DFT results

Q: What does PET-MAD, harmonic, on a structure that the potential relaxed and DFT didn't give for Cu2Pd3Te4 [R-3m, no. 166]?
A: The lowest optical phonon at Γ (negative if imaginary) by a learned potential is 30 cm⁻¹, the highest phonon at Γ without the LO shift by a learned potential is 202 cm⁻¹, the lowest phonon among the waves that double the cell (negative if imaginary) by a learned potential is 13 cm⁻¹, the most imaginary phonon (negative, or 0 if there is none) by a learned potential is 0 cm⁻¹, the top of the phonon spectrum by a learned potential is 203 cm⁻¹ and the mean phonon frequency by a learned potential is 104 cm⁻¹.

Task: estimate the PET-MAD, harmonic, on a structure that the potential relaxed and DFT didn't result for Zr3O2 [Cmc21, no. 36].
Answer: lowest optical phonon at Γ (negative if imaginary) by a learned potential 64 cm⁻¹, highest phonon at Γ without the LO shift by a learned potential 582 cm⁻¹, lowest phonon among the waves that double the cell (negative if imaginary) by a learned potential 34 cm⁻¹, most imaginary phonon (negative, or 0 if there is none) by a learned potential 0 cm⁻¹, top of the phonon spectrum by a learned potential 582 cm⁻¹ and mean phonon frequency by a learned potential 272 cm⁻¹